Simulation summary

## V₂S (space group P4/nmm)
LDA results
unit-cell volume (6 atoms): 79.02 Å³